First-principles data

LaGaIrO6 (space group P-31c) by HSE06 -> computed VBM–CBM gap 1.8 eV
BaCd2 (space group Imma) by r2SCAN -> elastic stiffness C11 59.3 GPa, elastic stiffness C12 13.4 GPa, elastic stiffness C13 25.8 GPa, elastic stiffness C22 47.1 GPa, elastic stiffness C23 25.6 GPa, elastic stiffness C33 35.1 GPa
K3NaSn3Se8 (space group P4/nbm) by PBEsol -> E_form -0.8 eV per atom
Ti2Mn3Si (11-20) surface (space group P6_3/mmc) by r2SCAN -> electron work function 3.8 eV
Hf3O3N2 (space group Cmc2_1) by r2SCAN -> clamped-ion dielectric permittivity ε(∞) 5.05, ε_ion 11.2, refr. index 2.25, optical birefringence 0.124, sub-bandgap reflectance 0.147, high-frequency polarizability α_∞ 15.4 Å³ per formula unit
Rb2KMg3H9 (space group R-3m) by r2SCAN -> m_h (∥ ab) 1.3 m₀, hole effective mass along [001] 0.88 m₀
film of Sc3Si5 on AlGaAs2 (001) by r2SCAN -> interface energy 0.254 J/m^2
Zr3FeSi3 (space group C2/m) by r2SCAN (remark: metallic, and in good metals electrons carry most of the heat) -> K/G 1.55, longitudinal sound velocity v_L 6.83 km/s, transverse elastic wave velocity v_t 4.02 km/s, mean sound speed 4.46 km/s, characteristic Debye temperature Θ 519 K, theoretical minimum κ_L 1.3 W/(m K)
AgPtF5 (space group C2/c), electrons by HSE06 + SOC -> Seebeck coefficient at 300 K and a carrier concentration of 1e+18 cm⁻³ -717 μV K⁻¹, Seebeck coefficient at 300 K and a carrier concentration of 1e+19 cm⁻³ -519 μV K⁻¹, Seebeck coefficient at 300 K and a carrier concentration of 1e+20 cm⁻³ -323 μV K⁻¹, Seebeck coefficient at 300 K and a carrier concentration of 1e+21 cm⁻³ -132 μV K⁻¹
MnSnF4 (space group C2/c) by r2SCAN+U -> electron DOS mass m_de 0.53 m₀, effective density of states for electrons at T = 300 K 9.6e+18 cm⁻³, energy offset of the next same-spin conduction band 1.35 eV, hole effective mass 6.3 m₀, hole DOS mass m_dh 6.7 m₀, effective density of states at the valence band edge at 300 K 4.4e+20 cm⁻³
Pb2ZrTiO6 (space group R3m) by r2SCAN -> Kurtz–Perry effective second-harmonic generation coefficient d_KP 8.37 pm/V, max. d_SHG (all polarizations parallel) 14.8 pm/V, Miller's ratio 0.063 pm/V
ZnCrF6 (space group R-3), -2.4% strain applied along the [0001] axis by HSE06 -> softest optical mode frequency at q = 0 (negative if unstable) 86.92 1/cm
Nb (space group Fddd), +1.5% biaxial strain in (010), no Poisson relaxation by EAM (force field) -> softest optical mode frequency at q = 0 (negative if unstable) 99.04 1/cm
Ca2CoIr3Ga4 (space group P-4m2) by r2SCAN -> G 25.8 GPa, E 72.1 GPa, Poisson coefficient 0.40, density 9.20 g cm⁻³, bulk modulus −V(∂P/∂V) 111 GPa, universal anisotropic index 0.97
rhombohedral BaSiF6 (10-10)/tetragonal AgTcO4 (112) junction by r2SCAN+rVV10 -> work of interfacial separation 0.466 J/m^2, closest atomic contact across the interface 2.43 angstrom, potential step due to the interface dipole 0.0778 eV
glassy Si0.66Al0.34O0.58N0.83 by r2SCAN (remark: a learned potential made the glass) -> DC dielectric constant 8.44
glassy Se37Si31As19Te13 by r2SCAN+rVV10 (remark: a learned potential made the glass; this method failed its lab check; its conductivities tend to be low) -> k_AF (T = 300 K) 0.149 W/(m K), thermal diffusivity κ/(ρc) at 300 K 0.121 mm²/s
TiMoBi (space group Cmcm) by r2SCAN+rVV10 -> shortest Ti–Mo distance 2.73 angstrom, shortest Ti–Bi distance 2.99 angstrom
V3Cr2 (space group I4/mmm) by r2SCAN -> unscreened Drude plasma frequency ħω_p 6.22 eV, smallest principal Drude plasma energy ħω_p 5.22 eV, lowest volume plasmon energy E_p 10.61 eV, α_s (opaque sample) 39 %, luminous transmittance T_lum for a 10 nm thin film 14 %, energy width ΔE of the hyperbolic window 0.00 eV
ZnNi4O5 (space group R-3m) by r2SCAN+U -> G 97.9 GPa, E 254 GPa
arsenopyrite-type FeAsTe by r2SCAN shifted to the HSE06 gap -> computed energy difference ΔE (absorption onset minus band gap) 0.17 eV, lowest photon energy with direct absorption coefficient α_dir ≥ 10 μm⁻¹ 1.86 eV, linear absorption coefficient (direct transitions, 589 nm) 16 per μm, maximum theoretical PV efficiency for a 0.5-micrometer-thick absorber (direct absorption only) 26.5 %
LaFeN2 (space group P3_121) by r2SCAN -> max. phonon frequency 707 1/cm, highest long-wavelength LO phonon frequency ω_LO 706 1/cm, centroid of the phonon DOS 314 1/cm, Debye temperature from the mean phonon frequency 603 K, max. phononic bandgap width 187 1/cm, E_ZPE 58.5 meV/atom
Hf2Si2TeSe (space group P4mm) by r2SCAN-L -> average volume per atom 21 Å^3/atom
Ga3NPSb (space group P3m1), pressurized to 2 GPa by HSE06 -> average volume per atom 19 Å^3/atom
HgZn4S5 (space group R3m) by HSE06 -> computed minimum direct band gap 1.96 eV
SrLaAl3O7 (space group Cmm2) by r2SCAN -> clamped-ion dielectric permittivity ε(∞) 3.10, ε_ion 7.13, refr. index 1.76, optical birefringence 0.037, sub-bandgap reflectance 0.076, high-frequency polarizability α_∞ 16.0 Å³ per formula unit
Ba4Ga2Te2S5 (space group P4/mbm), temperature: 300 K by r2SCAN+rVV10 -> a-axis lattice thermal conductivity of a single 100 nm grain 1.2 W/(m K), lattice thermal conductivity κ_L of an individual 100 nm crystallite along the b axis 1.2 W/(m K), phonon thermal conductivity in the c direction inside one 100 nm grain 1.4 W/(m K)
NaVN2 (space group I-42d) by r2SCAN -> energy above the convex hull 11 meV/atom, atomization energy per atom 4.74 eV per atom, density 3.15 g cm⁻³
CaRu2GeC (space group Cmcm) by r2SCAN -> Ca 3d PDOS at E_F (states/eV/Ca atom) 0.31, Ru 4d PDOS at E_F (states/eV/Ru atom) 1.15, Ge 4s PDOS at E_F (states/eV/Ge atom) 0.052, Ge 4p PDOS at E_F (states/eV/Ge atom) 0.43, C 2p PDOS at E_F (states/eV/C atom) 0.20
Ti2AgCuAl2 (space group P-6m2) by optB88-vdW -> DOS within ~0.2 eV of E_F 0.997 states/eV per atom
BaAl2GeSi (space group P3m1) by r2SCAN -> average volume per atom 25 Å^3/atom
BaAs2O6 (space group C2/c), W on As's site, site 4e at 0 0.69 0.25 by HSE06 -> (1+/1-) CTL above the VBM 3.26 eV, (1+/1-) CTL below the CBM 1.74 eV